formula, space group, case, functional, remark, result
nickel sulfate, P2_1/m, -, r2SCAN+U+rVV10, -, "rms displacement at 298 K (O, a) 0.087 Å; rms displacement at 298 K (O, b) 0.095 Å; rms displacement at 298 K (O, c) 0.112 Å"
CsIBr6, P-1, -, hybrid DFT (HSE06), doubtful: it includes the strain energy of another functional's geometry, formation energy -0.61 eV/atom
BaVO3Cl, Pnma, at a temperature of 300 K, DFT (r2SCAN), -, cubic forces at classical thermal displacements percent of harmonic 15; four phonon percent of heat carrying phonons scattering 11; tunnelling percent of conductivity 10
NpSbBr6, C2, -, r2SCAN+rVV10 shifted to the HSE06 gap, -, refractive index at 589 nm (nearly perpendicular to the ab plane) 2.07; refractive index at 589 nm (at 30° from a) 2.14; refractive index at 589 nm (at 30° from b) 2.17
LaIrGe2Si, I4mm, -, hybrid DFT (HSE06), -, calculated band gap 0.00 eV
RbPbIO6(10-10), P6_322, "terminated by Pb (out of PbI), with 2 O, 2 O, I (out of PbI) and 2 O beneath", DFT (r2SCAN), -, outer atoms move out from slab middle (Pb) 0.10 Å
sodium cadmium phosphide (Na4CdP2), R-3m, -, r2SCAN+rVV10, -, highest mode slope 10.0 cm-1/GPa; highest mode Gruneisen parameter 0.75; least Gruneisen parameter of modes from 50 cm-1 -0.5; bulk modulus 26 GPa
IrPTe(100), P2_13, -, DFT (r2SCAN), -, surface ionization energy 5.05 eV
calcium indium nitride (CaInN), P4/nmm, -, r2SCAN+rVV10, -, density 5.19 g/cm³; energy above competing phases 67 meV/atom; cohesive energy 3.95 eV/atom; states at Fermi level 0.12 per eV per atom
Co2Si-type distrontium germanide(001), -, -, RPBE, "on (001), nearest to Ge and Sr", barrier to splitting gaseous H2 in RPBE 0.284 eV; transition-state energy for splitting H2 in RPBE 0.28 eV
copper thorium titanium oxide (Cu2ThTi2O7), C2/m, -, hybrid DFT (HSE06), -, formation energy -2.69 eV/atom
PdZnAl3, Cmce, -, DFT (r2SCAN), -, width of hyperbolic range 0.00 eV; mean interband ε2 from 800 to 2500 nm 51